Calculated properties

Calculations on tetragonal Mg3NiO4 [No. 123] (temperature: 300, grain: 20) with Boltzmann equation in r2SCAN+U (remark: without scattering by spins) yield an average lattice thermal conductivity at room temperature from the Boltzmann transport equation with r2SCAN+U of 32.96 W m-1 K-1, a minimum over directions of the lattice thermal conductivity κ_l at room temperature from Boltzmann transport using r2SCAN with a Hubbard U correction of 26.24 W m-1 K-1, a lattice thermal conductivity anisotropy κ_max/κ_min at room temperature (r2SCAN+U, BTE) of 1.38 and an average lattice thermal conductivity at room temperature for a grain size of 20 nm (r2SCAN+U) of 10.0 W m-1 K-1.